Y<sub>8</sub>Ge<sub>3</sub>PTe<sub>4</sub> (R-3m)
functional: r2SCAN+rVV10
shear modulus: 47.0 GPa
Young's modulus: 115 GPa
Poisson ratio: 0.23
density: 5.66 g/cm³
hydrostatic bulk modulus: 69.9 GPa
universal anisotropy index: 0.62

ordered Mg<sub>2</sub>Ge<sub>0.75</sub>Si<sub>0.25</sub>O<sub>4</sub> (P-4m2)
functional: r²SCAN
shear modulus: 113 GPa
Young's modulus: 281 GPa

Tl<sub>2</sub>Sb<sub>2</sub>O<sub>9</sub>P<sub>2</sub> (P2<sub>1</sub>/c)
functional: r²SCAN
shear modulus: 13 GPa
Young's modulus: 30 GPa

LaRhSn3 (I4mm)
functional: r²SCAN
shear modulus: 30.5 GPa
Young's modulus: 81.3 GPa
Poisson ratio: 0.33
density: 7.91 g/cm³
hydrostatic bulk modulus: 82.1 GPa
universal anisotropy index: 0.36

Au<sub>4</sub>Pt (I4/m)
functional: r²SCAN
shear modulus: 26.0 GPa
Young's modulus: 74.3 GPa
Poisson ratio: 0.43
density: 19.2 g/cm³
hydrostatic bulk modulus: 175 GPa
universal anisotropy index: 0.84

C12H8FN3 (P-1)
functional: r2SCAN+rVV10
shear modulus: 6.6 GPa
Young's modulus: 17.0 GPa
Poisson ratio: 0.29
density: 1.57 g/cm³
hydrostatic bulk modulus: 12.8 GPa
universal anisotropy index: 3.2

GaSrGe (P3m1)
functional: r²SCAN
shear modulus: 39.0 GPa
Young's modulus: 92.9 GPa
Poisson ratio: 0.19
density: 5.10 g/cm³
hydrostatic bulk modulus: 48.1 GPa
universal anisotropy index: 0.45

ordered Ba<sub>0.5</sub>Sr<sub>0.5</sub>GaGe (P-3m1)
functional: r²SCAN
shear modulus: 39.6 GPa
Young's modulus: 93.2 GPa
Poisson ratio: 0.18
density: 5.35 g/cm³
hydrostatic bulk modulus: 47.4 GPa
universal anisotropy index: 0.32